{"formula": "LiBaMnO3", "sg": "Cmcm, No. 63", "xc": "r2SCAN+U", "net magnetic moment [μB per atom]": 0.0}
{"formula": "Rb2PbCdCl6", "sg": "Fm-3m", "xc": "r2SCAN+rVV10", "mean Bader charge (Rb) [e]": 0.91, "mean Bader charge (Pb) [e]": 1.33, "mean Bader charge (Cd) [e]": 1.22, "mean Bader charge (Cl) [e]": -0.73}
{"formula": "α-FeSi2 on H-terminated diamond(110)", "xc": "DFT (r2SCAN)", "interface energy [J/m²]": 1.29}
{"formula": "TiAg", "sg": "Pmma, No. 51", "case": "(010) in-plane biaxial strain of +2.4%, no out-of-plane cell relaxation", "xc": "DFT (r2SCAN)", "lowest optical phonon at the zone centre (negative if imaginary) [cm⁻¹]": 80.21}
{"formula": "Hf2N2Se", "sg": "P63/mmc, No. 194", "case": "-0.75% biaxial strain parallel to (0001)", "xc": "hybrid DFT (HSE06)", "lattice constant a [Å]": 3.588, "lattice constant c [Å]": 13.24, "density [g/cm³]": 10.44, "mean distance to the nearest neighbour [Å]": 2.270, "shortest distance from N to its first shell of neighbours [Å]": 2.116, "longest distance from N to its first shell of neighbours [Å]": 2.172}
{"formula": "Nb3AsTe3", "sg": "P63/m, No. 176", "xc": "DFT (r2SCAN)", "formation energy [eV per atom]": -0.6}
{"formula": "CaLa3Sn2", "sg": "Ibam, No. 72", "xc": "DFT (r2SCAN)", "magnetisation [T]": 0.17, "spin polarisation at Fermi level [%]": 69}
{"formula": "Sm7VO4Se8", "sg": "Pbam", "xc": "DFT (r2SCAN)", "effective density of valence states at 300 K [per cm³]": 5.6e+20, "distance to the next valence band of its spin [eV]": 0.00, "distance to the valence top of the other spin [eV]": 0.73}